Calculated properties

Crystal & Theory & Band offset VBM(film) − VBM(substrate) [eV] & Band offset CBM(film) − CBM(substrate) [eV] \\
\hline
Fm-3m Xe(100) on F-43m InSb(100) & r2SCAN+rVV10 with HSE06 band edges & -3.73 & 3.15 \\